Computed values

YBiO3 (R-3, No. 148)
functional: HSE06 hybrid DFT
volume of the conventional unit cell (hexagonal axes): 567.0 Å³
number of atoms in the cell: 30

ZrTi2Mn3 (R3m, No. 160)
functional: r2SCAN meta-GGA
volume of the conventional unit cell (hexagonal axes, Z = 3): 293.4 Å³

ordered SnS0.5Se0.5 (R-3m, No. 166)
functional: PET-OMat-S (machine-learned potential)
volume of the conventional unit cell (hexagonal axes): 632.4 Å³
number of atoms in the cell: 24

Nb2VMn (Fm-3m, No. 225)
functional: HSE06 hybrid DFT
volume of the conventional unit cell: 234.6 Å³
number of formula units Z: 4

ZnBe3Te4 (P-43m, No. 215)
functional: r2SCAN meta-GGA
volume of the conventional unit cell: 192.8 Å³
number of formula units Z: 1

C4H10CuN12 (P2_1/c, No. 14)
functional: r2SCAN+rVV10
volume of the conventional unit cell: 458.5 Å³
number of formula units Z: 2
volume per atom: 8.490 Å³

Mg3SiO (P4/mbm)
functional: r2SCAN+rVV10
volume of the conventional unit cell: 146.0 Å³
number of formula units Z: 2
volume per atom: 14.60 Å³

ordered Sn0.5Si0.5O2 (Cmmm, No. 65)
functional: WC
volume of the conventional unit cell (12 atoms): 119.5 Å³
volume per atom: 9.956 Å³

AlBN2 (P-6m2, No. 187)
functional: vdW-DF-C09
remark: doubtful: it relaxed to a cell whose proportions differ from the given one's by over 8%
volume of the conventional unit cell (Z = 1): 42.82 Å³

Ag7AuSn (Imm2, No. 44)
functional: DFT (PBEsol)
volume of the conventional unit cell (18 atoms): 311.7 Å³

BiSb2Te4 (R-3m, No. 166)
functional: rVV10
volume of the conventional unit cell (hexagonal axes, 21 atoms): 726.0 Å³
volume per atom: 34.57 Å³

Ca3RhZn (Pmmn)
functional: r2SCAN meta-GGA
volume of the conventional unit cell (10 atoms): 264.9 Å³